crystal	symmetry	method	result
anti-rutile dititanium nitride	-	rVV10	volume of the unit cell 75.46 Å³; number of atoms in the cell 6
Ba2OTe	P4/nmm	PBEsol	conventional cell volume 249.9 Å³; number of formula units Z 2; volume per atom 31.24 Å³
Co₂MgY	Pmma	r2SCAN	unit cell volume 146.7 Å³; number of formula units Z 2
Ni6RhO8	Fm-3m	r2SCAN+U	volume of the conventional unit cell (60 atoms) 589.8 Å³
As₂BrCa₄I	R3̄m	PET-MAD-S 1.6 (machine-learned potential)	volume of the unit cell (hexagonal axes) 713.7 Å³; number of formula units Z 3
AgHf₂SbTi₄	Pm	PBEsol	unit cell volume (Z = 1) 143.7 Å³
CdI2-type TiCl2	P-3m1	PET-OMATPES (a learned potential that was trained on r2SCAN), at its own relaxed structure and not DFT's	unit-cell volume (Z = 1) 68.52 Å³
AgCa₂N	Cmcm	PET-MAD-S 1.6 (machine-learned potential)	unit-cell volume 326.8 Å³; number of formula units Z 4; volume per atom 20.42 Å³